{"compound": "NbMo", "space_group": "Cmmm, no. 65", "method": "PBEsol+DMFT", "electronic heat capacity coefficient γ [mJ/(mol K²)]": 3.134, "experiment": "Nb0.5Mo0.5 (alloy, bcc, Im-3m): Sommerfeld coefficient 2.01 mJ/(mol K²)"}
{"compound": "Ba2ZnSb", "space_group": "Amm2, no. 38", "method": "r2SCAN+rVV10", "energy above hull [meV/atom]": 135, "cohesive energy [eV/atom]": 3.02, "states at Fermi level [per eV per atom]": 0.46, "unenhanced Sommerfeld coefficient [mJ/(mol K²)]": 4.32, "density [g/cm³]": 5.20, "formation energy with spin-orbit coupling [eV/atom]": -0.789}
{"compound": "InTiZnGa", "space_group": "Pmmm, no. 47", "method": "PBEsol+DMFT", "electronic heat capacity coefficient γ [mJ/(mol K²)]": 3.452}
{"compound": "La6Si11", "space_group": "P21/c, no. 14", "method": "r2SCAN", "energy above hull [meV/atom]": 0.0, "cohesive energy [eV/atom]": 5.14, "states at Fermi level [per eV per atom]": 0.38, "unenhanced Sommerfeld coefficient [mJ/(mol K²)]": 15.1, "density [g/cm³]": 4.92}